Calculated properties

Task: estimate the r²SCAN result for Np2Ni3As4 (neptunium nickel arsenide) (Pm, no. 6).
Answer: density 10.03 g/cm³, energy above competing phases -1 meV/atom, cohesive energy 4.59 eV/atom and states at Fermi level 0.55 per eV per atom